When Pd6FeV2 in Fmmm is calculated with r2SCAN meta-GGA, the V_zz at the V nucleus is -1.55 ×10²¹ V/m², the asymmetry parameter η of the V EFG tensor is 0.22, the magnitude of e²qQ/h at the V site is 1.95 MHz and the maximum vanadium nuclear quadrupole resonance (NQR) frequency is 0.415 MHz. When Ni16Zr3Tb5As12 in P-62m is calculated with r2SCAN meta-GGA, the V_zz at the Zr nucleus is -4.25 ×10²¹ V/m², the asymmetry parameter η of the Zr EFG tensor is 0.40, the magnitude of e²qQ/h at the Zr site is 18.1 MHz and the maximum zirconium nuclear quadrupole resonance (NQR) frequency is 5.27 MHz. We ran r2SCAN meta-GGA on Ni2CuAl in Cmmm and found that its V_zz at the Ni nucleus is 3.51 ×10²¹ V/m², its asymmetry parameter η of the Ni EFG tensor is 0.83, its magnitude of e²qQ/h at the Ni site is 13.7 MHz, its maximum nickel nuclear quadrupole resonance (NQR) frequency is 7.62 MHz, its V_zz at the Cu nucleus is 1.29 ×10²¹ V/m² and its asymmetry parameter η of the Cu EFG tensor is 0.23. When ZnPt4Y2Si3 in P-4m2 is calculated with r2SCAN meta-GGA, the V_zz at the Y nucleus is 3.56 ×10²¹ V/m², the asymmetry parameter η of the Y EFG tensor is 0.31, the V_zz at the Zn nucleus is -1.44 ×10²¹ V/m², the asymmetry parameter η of the Zn EFG tensor is 0.00, the magnitude of e²qQ/h at the Zn site is 4.24 MHz and the maximum zinc nuclear quadrupole resonance (NQR) frequency is 1.27 MHz. We ran r2SCAN meta-GGA on AlPdNi4As in P4/mmm and found that its V_zz at the Ni nucleus is 0.86 ×10²¹ V/m², its asymmetry parameter η of the Ni EFG tensor is 0.73, its magnitude of e²qQ/h at the Ni site is 3.37 MHz, its maximum nickel nuclear quadrupole resonance (NQR) frequency is 1.82 MHz, its V_zz at the Al nucleus is -0.12 ×10²¹ V/m² and its asymmetry parameter η of the Al EFG tensor is 0.00. When In4PdIrSc2 in Amm2 is calculated with r2SCAN meta-GGA, the V_zz at the Pd nucleus is 2.19 ×10²¹ V/m², the asymmetry parameter η of the Pd EFG tensor is 0.05, the magnitude of e²qQ/h at the Pd site is 35.0 MHz and the maximum palladium nuclear quadrupole resonance (NQR) frequency is 10.5 MHz. When Ni2Co7La3 in R-3m is calculated with r2SCAN meta-GGA, the V_zz at the Ni nucleus is -2.32 ×10²¹ V/m², the asymmetry parameter η of the Ni EFG tensor is 0.00, the magnitude of e²qQ/h at the Ni site is 9.09 MHz and the maximum nickel nuclear quadrupole resonance (NQR) frequency is 4.55 MHz. We ran r2SCAN meta-GGA on Ru2GaAl in P4/mmm and found that its V_zz at the Ru nucleus is -0.09 ×10²¹ V/m², its asymmetry parameter η of the Ru EFG tensor is 0.00, its magnitude of e²qQ/h at the Ru site is 0.996 MHz, its maximum ruthenium nuclear quadrupole resonance (NQR) frequency is 0.299 MHz, its V_zz at the Ga nucleus is -0.45 ×10²¹ V/m² and its asymmetry parameter η of the Ga EFG tensor is 0.00. We ran r2SCAN meta-GGA on Mn2ScYSi2C in Cm and found that its V_zz at the C nucleus is -2.32 ×10²¹ V/m² and its asymmetry parameter η of the C EFG tensor is 0.26. When Sn4AuPt in P4/mmm is calculated with r2SCAN meta-GGA, the V_zz at the Sn nucleus is 5.34 ×10²¹ V/m² and the asymmetry parameter η of the Sn EFG tensor is 0.83. We ran r2SCAN meta-GGA on InSc3P in Pm-3m and found that its V_zz at the Sc nucleus is -7.95 ×10²¹ V/m², its asymmetry parameter η of the Sc EFG tensor is 0.00, its magnitude of e²qQ/h at the Sc site is 42.3 MHz, its maximum scandium nuclear quadrupole resonance (NQR) frequency is 9.07 MHz, its V_zz at the In nucleus is 0.00 ×10²¹ V/m² and its V_zz at the P nucleus is 0.00 ×10²¹ V/m². When AlRh6Cr5 in Immm is calculated with r2SCAN meta-GGA, the V_zz at the Al nucleus is 0.66 ×10²¹ V/m², the asymmetry parameter η of the Al EFG tensor is 0.17, the magnitude of e²qQ/h at the Al site is 2.34 MHz and the maximum aluminum nuclear quadrupole resonance (NQR) frequency is 0.698 MHz. When Ba2AgP2 in C2/m is calculated with r2SCAN+rVV10, the V_zz at the Ag nucleus is 21.2 ×10²¹ V/m² and the asymmetry parameter η of the Ag EFG tensor is 0.22. When Na2PaIrO6 in C2/m is calculated with r2SCAN meta-GGA, the V_zz at the Na nucleus is -0.55 ×10²¹ V/m², the asymmetry parameter η of the Na EFG tensor is 0.12, the magnitude of e²qQ/h at the Na site is 1.40 MHz and the maximum sodium nuclear quadrupole resonance (NQR) frequency is 0.699 MHz. We ran r2SCAN meta-GGA on AlIrBa in Pnma and found that its V_zz at the Ba nucleus is 3.46 ×10²¹ V/m², its magnitude of e²qQ/h at the Ba site is 19.8 MHz, its maximum barium nuclear quadrupole resonance (NQR) frequency is 9.90 MHz, its V_zz at the Al nucleus is 3.41 ×10²¹ V/m² and its asymmetry parameter η of the Al EFG tensor is 0.11. When PtMgO2 in Cmmm is calculated with r2SCAN meta-GGA, the V_zz at the Mg nucleus is -1.49 ×10²¹ V/m², the asymmetry parameter η of the Mg EFG tensor is 0.02, the magnitude of e²qQ/h at the Mg site is 7.18 MHz and the maximum magnesium nuclear quadrupole resonance (NQR) frequency is 2.15 MHz. When PdRh2Cr in P4/mmm is calculated with r2SCAN meta-GGA, the V_zz at the Pd nucleus is 0.76 ×10²¹ V/m², the asymmetry parameter η of the Pd EFG tensor is 0.00, the magnitude of e²qQ/h at the Pd site is 12.2 MHz and the maximum palladium nuclear quadrupole resonance (NQR) frequency is 3.65 MHz. When NiTa2Te5 in Cmcm is calculated with r2SCAN+rVV10, the V_zz at the Ni nucleus is -3.04 ×10²¹ V/m², the asymmetry parameter η of the Ni EFG tensor is 0.41, the magnitude of e²qQ/h at the Ni site is 11.9 MHz, the maximum nickel nuclear quadrupole resonance (NQR) frequency is 6.12 MHz, the V_zz at the Ta nucleus is -10.2 ×10²¹ V/m² and the asymmetry parameter η of the Ta EFG tensor is 0.12. We ran r2SCAN meta-GGA on GaAsO4·H2O in C2/c and found that its V_zz at the Ga nucleus is 12.6 ×10²¹ V/m², its asymmetry parameter η of the Ga EFG tensor is 0.25, its magnitude of e²qQ/h at the Ga site is 52.2 MHz, its maximum gallium nuclear quadrupole resonance (NQR) frequency is 26.4 MHz, its V_zz at the H nucleus is 2.41 ×10²¹ V/m² and its asymmetry parameter η of the H EFG tensor is 0.08. We ran r2SCAN+rVV10 on Ba2Rb14O9 in P-3 and found that its V_zz at the Ba nucleus is -2.12 ×10²¹ V/m², its asymmetry parameter η of the Ba EFG tensor is 0.00, its magnitude of e²qQ/h at the Ba site is 12.1 MHz and its maximum barium nuclear quadrupole resonance (NQR) frequency is 6.06 MHz. When Mo3ZrRb2O12 in C2/c is calculated with r2SCAN meta-GGA, the V_zz at the Rb nucleus is 1.31 ×10²¹ V/m², the asymmetry parameter η of the Rb EFG tensor is 0.78, the magnitude of e²qQ/h at the Rb site is 4.23 MHz, the maximum rubidium nuclear quadrupole resonance (NQR) frequency is 2.32 MHz, the V_zz at the Zr nucleus is -4.23 ×10²¹ V/m² and the asymmetry parameter η of the Zr EFG tensor is 0.67. We ran r2SCAN+U on MgMn2P2O8F2 in P-1 and found that its V_zz at the F nucleus is -5.94 ×10²¹ V/m² and its asymmetry parameter η of the F EFG tensor is 0.85. When GaNbTa2 in P4/mmm is calculated with r2SCAN meta-GGA, the V_zz at the Ta nucleus is -23.6 ×10²¹ V/m², the asymmetry parameter η of the Ta EFG tensor is 0.03, the magnitude of e²qQ/h at the Ta site is 1807 MHz, the maximum tantalum nuclear quadrupole resonance (NQR) frequency is 387 MHz, the V_zz at the Nb nucleus is -4.79 ×10²¹ V/m² and the asymmetry parameter η of the Nb EFG tensor is 0.00. When Zn2Ag6Sr in P4/mmm is calculated with r2SCAN meta-GGA, the V_zz at the Sr nucleus is 0.15 ×10²¹ V/m², the asymmetry parameter η of the Sr EFG tensor is 0.00, the magnitude of e²qQ/h at the Sr site is 1.12 MHz, the maximum strontium nuclear quadrupole resonance (NQR) frequency is 0.186 MHz, the V_zz at the Zn nucleus is -3.45 ×10²¹ V/m² and the asymmetry parameter η of the Zn EFG tensor is 0.00.